First-principles data

r²SCAN+rVV10 run on MnP2S6 [No. 5] finished: mean on-site force constant Φ_ii of Mn = 184 N/m, mean on-site force constant Φ_ii of P = 374 N/m, mean on-site force constant Φ_ii of S = 150 N/m
r2SCAN run on Ta2AsP [No. 8] finished: atomic volume = 16.6 A^3/atom
rev-vdW-DF2 run on Sn2MoHfSe8 [No. 12], (010) plane strained biaxially by -1.5% finished: density of states within about 0.4 eV of the Fermi energy = 0.497 states/eV per atom, spin polarization P close to the Fermi level = 6.34 %, largest on-site spin moment = 0.348 μB, elastic strain energy = 2.880 meV per atom, average in-plane stress (tensile positive) = -1.241 GPa
r²SCAN+rVV10 run on Sr5BaTe6 [No. 12] finished: c_v at 298 K = 0.219 J/g·K
r2SCAN run on Ga2Cu13 [No. 2] finished: ħω_p = 7.33 eV, r.m.s. Fermi speed = 9.33 ×10⁵ m/s, interconnect figure of merit ρλ = 8.86 ×10⁻¹⁶ Ω m², lowest Drude plasma frequency = 7.03 eV, maximum plasma frequency = 7.73 eV, resistivity scaling figure of merit ρλ for the best axis = 7.95 ×10⁻¹⁶ Ω m²
r2SCAN run on YSi3 [I4/mmm], at 300 K (remark: metallic, and in good metals electrons carry most of the heat; the lattice part leaves out scattering by electrons, so may be too high) finished: electronic heat conductivity λ_e at 300 K by the Wiedemann–Franz–Lorenz law = 19 W m⁻¹ K⁻¹, κ_L = 3.3 W m⁻¹ K⁻¹, isotopically pure lattice thermal conductivity = 3.4 W m⁻¹ K⁻¹, polycrystalline lattice thermal conductivity (100 nm grain size) = 2.5 W m⁻¹ K⁻¹, thermal diffusivity due to phonons = 1.6 mm²/s, isochoric volumetric heat capacity = 2.12 MJ/(m³ K), anharmonic phonon linewidth as a percentage of phonon frequency (weighted by heat capacity) = 2.2
r²SCAN+rVV10 run on AlGaSe3 [No. 36] finished: K/G = 1.85, v_l = 3.73 km/s, shear sound velocity = 2.09 km/s, average sound speed v_avg = 2.33 km/s, characteristic Debye temperature Θ = 244 K, theoretical minimum κ_L = 0.55 W m⁻¹ K⁻¹
r²SCAN+rVV10 run on AsO2 (arsenic dioxide) [No. 62] finished: K/G = 1.93, v_l = 4.12 km/s, shear sound velocity = 2.28 km/s, average sound speed v_avg = 2.54 km/s, characteristic Debye temperature Θ = 318 K, theoretical minimum κ_L = 0.86 W m⁻¹ K⁻¹
r2SCAN run on AuCu5 [No. 65] finished: ħω_p = 7.93 eV, r.m.s. Fermi speed = 10.1 ×10⁵ m/s, interconnect figure of merit ρλ = 8.39 ×10⁻¹⁶ Ω m², lowest Drude plasma frequency = 7.72 eV, maximum plasma frequency = 8.31 eV, resistivity scaling figure of merit ρλ for the best axis = 7.97 ×10⁻¹⁶ Ω m²
r2SCAN run on Gd2S3-type Y2O3 [Pnma], at 300 K finished: upper cut-off frequency enclosing 50% of the integrated spectral thermal conductivity κ(ω) for 100 nm grains = 120 cm^-1, upper cut-off frequency enclosing 90% of the integrated spectral thermal conductivity κ(ω) for 100 nm grains = 280 cm^-1
HSE06 run on Bi2WO6 (bismuth tungstate) [No. 29], Bi vacancy, 4a position with (x, y, z) = (0.02, 0.08, 0) finished: transition level ε(2+/+) measured from the VBM = 0.81 eV, transition level ε(2+/+) measured down from the CBM = 2.54 eV, transition level ε(+/3−) measured from the VBM = 1.36 eV, transition level ε(+/3−) measured down from the CBM = 2.00 eV
r2SCAN run on corundum-type indium oxide [No. 167], (11-20) plane strained biaxially by +1.5% finished: a = 5.551 Å, c = 14.78 Å, density ρ = 7.118 g/cm^3, nearest-neighbor distance averaged over all atoms = 2.132 Å, min. In–1NN distance = 2.128 Å, maximum first-shell In–neighbour separation r_max = 2.286 Å [measured: unstrained In2O3 (corundum type, R-3c): a = 5.49, c = 14.52 Å; unstrained In2O3 (rhombohedral, R-3c): density = 7.31 g/cm³]
r²SCAN+U run on MnSO3 [R-3], at 300 K finished: κ_L = 2.4 W m⁻¹ K⁻¹, isotopically pure lattice thermal conductivity = 2.4 W m⁻¹ K⁻¹, polycrystalline lattice thermal conductivity (100 nm grain size) = 2.0 W m⁻¹ K⁻¹, thermal diffusivity due to phonons = 1.0 mm²/s, isochoric volumetric heat capacity = 2.32 MJ/(m³ K), anharmonic phonon linewidth as a percentage of phonon frequency (weighted by heat capacity) = 2.9
r2SCAN run on InSc3CN [No. 164] finished: atomic volume = 16.0 A^3/atom
r2SCAN run on SrRu2Al2B [P4/mmm] finished: second-order elastic constant C11 = 316 GPa, second-order elastic constant C12 = 78.7 GPa, second-order elastic constant C13 = 38.2 GPa, second-order elastic constant C33 = 158 GPa, second-order elastic constant C44 = 66.0 GPa, second-order elastic constant C66 = 96.9 GPa
r2SCAN run on Ga4Ni2Zr3 [No. 12] finished: EFG V_zz (Ni) = -2.92 ×10²¹ V/m², asymmetry parameter η of the Ni EFG tensor = 0.77, unsigned quadrupole coupling constant (QCC) of Ni = 11.4 MHz, highest ν_NQR(Ni) = 6.25 MHz
r2SCAN run on NpBa3F10 [No. 63], 237Np Mössbauer resonance finished: δ_IS (Np, rel. to NpAl2) = -6 mm/s
r2SCAN run on baddeleyite-type hafnium oxide, Sc dopant on a Hf site next to a Ba dopant on a Hf site (remark: the host may rearrange around Ba_Hf–Sc_Hf(0); the host may rearrange around Ba_Hf–Sc_Hf(-1)) finished: transition level ε(0/−) measured from the VBM = 0.25 eV
r2SCAN run on Cu2Yb [No. 74] finished: % change in a per 1% change in cell volume = 0.24, per cent change in b-axis length for a unit-cell volume change of 1 per cent = 0.46, percent expansion of the c axis for 1% volume expansion = 0.29
r2SCAN run on cementite-type triiron boride, T = 600 K finished: upper cut-off frequency enclosing 50% of the integrated spectral thermal conductivity κ(ω) for 100 nm grains = 115 cm^-1, upper cut-off frequency enclosing 90% of the integrated spectral thermal conductivity κ(ω) for 100 nm grains = 223 cm^-1
r2SCAN run on Al9Mg4CuSi9O36 [No. 3] finished: distance to the convex hull = 36 meV per atom, cohesion energy = 6.23 eV per atom, density ρ = 2.63 g/cm^3
r2SCAN run on Al14Ti [No. 136] finished: minimum Al–Al interatomic distance = 2.61 Å, shortest Ti–Al bond length = 2.68 Å
r2SCAN run on InIrSc2 [No. 123] finished: reflection dip wavelength λ_dip = 400 nm, R at the reflectance dip = 41 %
r2SCAN run on TaHf3N2 [No. 63] finished: worst-axis resistivity scaling figure of merit ρ_0 × λ = 26.3 ×10⁻¹⁶ Ω m²
r2SCAN run on Al4SrBa [No. 44] finished: a = 4.886 Å, b = 8.191 Å, c = 7.876 Å, density ρ = 3.507 g/cm^3, nearest-neighbor distance averaged over all atoms = 2.964 Å
r2SCAN run on Ga4Ir5Mo [No. 123] finished: shortest Ir–Ga bond length = 2.60 Å, shortest Mo–Ir bond length = 2.75 Å
MACE-MPA-0 (machine-learned potential) run on Zn2RuZr3 [No. 139], I4/mmm ordering, 67% unlike pairs finished: atomic volume = 18.2 A^3/atom
r²SCAN+rVV10 run on Al2MgI8 [No. 12] finished: b-axis hole mass m_h,b = 0.82 m_0, hole effective mass at 28° from the normal to the ab plane = 3.7 m_0, hole mass m_h at 4 degrees from [10−1] = 8.4 m_0
r²SCAN+rVV10 with HSE06 band edges run on tetragonal TiAl3 (112) on top of orthorhombic GdAlO3 (001) (remark: this method failed a lab check: a barrier's change between two metals on one substrate; 4f levels left out) finished: φ_Bn = 2.43 eV, φ_Bp = 4.40 eV
PET-MAD-S 1.6 (machine-learned potential) run on Zn2SnRb2Te4 [No. 12] finished: atomic volume = 34.2 A^3/atom
r2SCAN run on Rh5Zn2InB2 [P4/mbm] finished: DOS(E_F) = 0.26 per eV per atom
r2SCAN run on Li5AlO4 (pentalithium aluminate) [No. 59] finished: formation energy per atom = -2.39 eV per atom